DFT results

Cs₂RbNp₃O₁₂ in No. 166 by r²SCAN → ΔE_hull 22 meV atom⁻¹, E_coh 5.36 eV/atom, density 6.05 g cm⁻³, energy of formation including the spin-orbit interaction -2.670 eV/atom
FrCuNpSe₃ in No. 63 by r2SCAN+rVV10 → ΔE_hull 0.0 meV atom⁻¹, density 7.13 g cm⁻³, energy of formation including the spin-orbit interaction -1.358 eV/atom
Cs₂Rb₄BiSb in No. 187 by r2SCAN+rVV10 → ΔE_hull 63 meV atom⁻¹, E_coh 1.76 eV/atom, density 3.77 g cm⁻³, energy of formation including the spin-orbit interaction -0.482 eV/atom
KTaWO6 in Ima2 by r²SCAN → ΔE_hull 0.0 meV atom⁻¹, E_coh 6.45 eV/atom, density 5.88 g cm⁻³, energy of formation including the spin-orbit interaction -2.680 eV/atom
Tl3PbPu2S6 in C2/m by r2SCAN+rVV10 → ΔE_hull 0.0 meV atom⁻¹, E_coh 4.21 eV/atom, density 7.71 g cm⁻³, energy of formation including the spin-orbit interaction -1.155 eV/atom
Ba₂H₃Cl in No. 164 by r²SCAN → ΔE_hull 3 meV atom⁻¹, E_coh 3.31 eV/atom, density 4.20 g cm⁻³
Na₃Sc₂AlSe₆ in No. 12 by r²SCAN → ΔE_hull 36 meV atom⁻¹, E_coh 4.11 eV/atom, density 4.08 g cm⁻³
K₃CrO₃F₃ in No. 146 by r²SCAN → ΔE_hull 71 meV atom⁻¹, E_coh 4.16 eV/atom, density 2.86 g cm⁻³
K₂SrCdSb₂ in No. 26 by r2SCAN+rVV10 → ΔE_hull 0.0 meV atom⁻¹, E_coh 2.57 eV/atom, density 4.36 g cm⁻³, energy of formation including the spin-orbit interaction -0.785 eV/atom
C₅H₅BrN₂ in No. 14 by r2SCAN+rVV10 → ΔE_hull 279 meV atom⁻¹, E_coh 4.76 eV/atom, density 2.04 g cm⁻³
Mn2Cr(PO4)3 in C2/c by r2SCAN+U → ΔE_hull 87 meV atom⁻¹, density 3.53 g cm⁻³
C₄H₆ClN₃Zn in No. 14 by r2SCAN+rVV10 → ΔE_hull 124 meV atom⁻¹, E_coh 4.44 eV/atom, density 2.00 g cm⁻³
Tl2SrUSe4 in P2/m by r2SCAN+rVV10 → ΔE_hull 19 meV atom⁻¹, E_coh 4.29 eV/atom, density 7.12 g cm⁻³, energy of formation including the spin-orbit interaction -1.316 eV/atom
CaLaFeVO₆ in No. 7 by r2SCAN+U (remark: One compound that might be among its lowest competing phases, Ca3Fe2V3O12 (structure by analogy, space group Ia-3d, with 80 atoms in its primitive cell), went uncalculated, so the energy above the hull may be too low) → ΔE_hull 18 meV atom⁻¹
EuNbO4 in I41/a by r²SCAN → ΔE_hull 0.0 meV atom⁻¹, E_coh 6.48 eV/atom, density 6.64 g cm⁻³
CdMoSbO₆ in No. 102 by r2SCAN+U → ΔE_hull 68 meV atom⁻¹, density 6.47 g cm⁻³, energy of formation including the spin-orbit interaction -1.703 eV/atom
Na₃Dy₂YTe₆ in No. 12 by r2SCAN+rVV10 (remark: 4f levels left out) → ΔE_hull 0.0 meV atom⁻¹, density 5.58 g cm⁻³, energy of formation including the spin-orbit interaction -1.558 eV/atom
SnV2WO8 in Cmmm by r2SCAN+U → ΔE_hull 63 meV atom⁻¹, density 6.66 g cm⁻³
(NH₄)₂Nd₂(CO₃)(C₂O₄)₃·2H₂O in No. 2 by r2SCAN+rVV10 (remark: 4f levels left out) → ΔE_hull 29 meV atom⁻¹, density 2.88 g cm⁻³
K₂CoNpO₆ in No. 139 by r2SCAN+U → ΔE_hull 102 meV atom⁻¹, density 5.44 g cm⁻³, energy of formation including the spin-orbit interaction -2.208 eV/atom
Rb₃SbO₄ in No. 121 by r2SCAN+rVV10 → ΔE_hull 61 meV atom⁻¹, E_coh 3.77 eV/atom, density 3.80 g cm⁻³, energy of formation including the spin-orbit interaction -1.677 eV/atom
Rb₃Co₂PaO₆ in No. 12 by r2SCAN+U → ΔE_hull 101 meV atom⁻¹, density 6.39 g cm⁻³, energy of formation including the spin-orbit interaction -2.119 eV/atom
Mn₃NbO₈ in No. 9 by r2SCAN+U → ΔE_hull 82 meV atom⁻¹, density 4.76 g cm⁻³
TlYMnSe₃ in No. 63 by r2SCAN+rVV10 → ΔE_hull 34 meV atom⁻¹, E_coh 4.39 eV/atom, density 6.02 g cm⁻³, energy of formation including the spin-orbit interaction -1.320 eV/atom